interface of β-AlInxGa1−xO3 (x = 0.5) with β-AlxIn1−xGaO3 (x = 0.75), coherently strained to (−201)-oriented β-Ga2O3 | a dielectric-dependent hybrid+SOC (remark: this method failed a lab check: barrier for holes) | valence band lineup (β-AlIn0.5Ga0.5O3 measured from β-Al0.75In0.25GaO3): 0.192 eV
PbTiO3/LaAl0.5Sc0.5O3 on PbTiO3(001) | a dielectric-dependent hybrid+SOC | valence band lineup (PbTiO3 measured from LaAl0.5Sc0.5O3): 1.122 eV | computed band gap of PbTiO3: 2.467 eV | computed band gap of LaAl0.5Sc0.5O3: 6.365 eV
interface of SrTiO3 with SrHfxTi1−xO3 (x = 0.5), coherently strained to (001)-oriented SrTiO3 | a dielectric-dependent hybrid+SOC | valence band lineup (SrTiO3 measured from SrHf0.5Ti0.5O3): 0.492 eV | computed band gap of SrTiO3: 3.447 eV | computed band gap of SrHf0.5Ti0.5O3: 4.808 eV
interface of Al0.0625Ga0.9375P0.8125Sb0.1875 with Ge, coherently strained to (110)-oriented GaAs | HSE06+SOC | valence band lineup (Al0.0625Ga0.9375P0.8125Sb0.1875 measured from Ge): -0.670 eV | computed band gap of Al0.0625Ga0.9375P0.8125Sb0.1875: 1.616 eV | computed band gap of Ge: 0.711 eV
interface of CdS1−xSex (x = 0.9375) with GaP1−xSbx (x = 0.9375), coherently strained to (110)-oriented InAs | HSE06+SOC | valence band lineup (CdS0.0625Se0.9375 measured from GaP0.0625Sb0.9375): -1.460 eV | computed band gap of CdS0.0625Se0.9375: 1.415 eV | computed band gap of GaP0.0625Sb0.9375: 0.563 eV
interface of AlAs1−xSbx (x = 0.1875) with Ge, coherently strained to (110)-oriented Ge | HSE06+SOC | valence band lineup (AlAs0.8125Sb0.1875 measured from Ge): -0.828 eV | computed band gap of AlAs0.8125Sb0.1875: 1.399 eV | computed band gap of Ge: 0.716 eV
interface of MgS1−xSex (x = 0.1875) with AlAs1−xSbx (x = 0.0625), coherently strained to (110)-oriented AlAs0.9375Sb0.0625 | HSE06+SOC | valence band lineup (MgS0.8125Se0.1875 measured from AlAs0.9375Sb0.0625): -2.138 eV | computed band gap of MgS0.8125Se0.1875: 4.103 eV | computed band gap of AlAs0.9375Sb0.0625: 1.856 eV
β-Al0.25Ga1.75O3/β-Ga2O3 on β-Al0.75Ga1.25O3(010) | a dielectric-dependent hybrid+SOC (remark: this method failed a lab check: barrier for holes) | valence band lineup (β-Al0.25Ga1.75O3 measured from β-Ga2O3): 0.025 eV
interface of KTaxSb1−xO3 (x = 0.5) with YLuO3, coherently strained to (001)-oriented KTa0.5Sb0.5O3 | a dielectric-dependent hybrid+SOC | valence band lineup (KTa0.5Sb0.5O3 measured from YLuO3): -0.674 eV | computed band gap of KTa0.5Sb0.5O3: 5.050 eV | computed band gap of YLuO3: 6.331 eV
interface of PbTiO3 with SrxPb1−xHfO3 (x = 0.5), coherently strained to (001)-oriented KTaO3 | a dielectric-dependent hybrid+SOC | valence band lineup (PbTiO3 measured from Sr0.5Pb0.5HfO3): 0.382 eV | computed band gap of PbTiO3: 2.368 eV | computed band gap of Sr0.5Pb0.5HfO3: 3.877 eV
interface of GaN with AlxGa1−xN (x = 0.375), coherently strained to (0001)-oriented Al0.5625Ga0.4375N | HSE06+SOC (remark: this method failed a lab check: barrier for holes) | valence band lineup (GaN measured from Al0.375Ga0.625N): 0.344 eV